LiMoN2 [No. 194]
functional: DFT (r2SCAN)
unit cell volume: 75.92 Å³
number of formula units Z: 2

O6Sn5Zn [No. 164]
functional: DFT (PBEsol)
unit-cell volume (Z = 1): 176.4 Å³

HSbTe2 [C2/m]
functional: rev-vdW-DF2
volume of the conventional unit cell (Z = 4): 450.4 Å³
volume per atom: 28.15 Å³

SnHfSiO6 [P2]
functional: DFT (PBEsol)
unit-cell volume (9 atoms): 179.0 Å³

CuInO2 [P4mm]
functional: DFT (PBE)
unit-cell volume: 52.61 Å³
number of atoms in the cell: 4
volume per atom: 13.15 Å³

PrMn4Cu3O12 [Im-3]
functional: PBE+U
unit cell volume: 416.4 Å³
number of formula units Z: 2

BaFe2Ga9 [No. 191]
functional: DFT (r2SCAN)
unit cell volume (Z = 1): 213.0 Å³

AlBaSi [No. 187]
functional: DFT (r2SCAN)
volume of the conventional unit cell (3 atoms): 83.52 Å³

Sr2ZrSnO6 [I4/m]
functional: MACE-MPA-0+D3(BJ) (machine-learned potential)
cell volume V: 275.4 Å³
number of atoms in the cell: 20

AlCuMn2 [No. 47]
functional: DFT-LDA
cell volume: 46.79 Å³
number of formula units Z: 1

AgCaO2 [No. 67]
functional: DFT (PBEsol)
unit cell volume: 209.4 Å³
number of atoms in the cell: 16
volume per atom: 13.09 Å³

half-Heusler BiRhZr
functional: DFT (r2SCAN)
conventional cell volume (Z = 4): 262.9 Å³
volume per atom: 21.91 Å³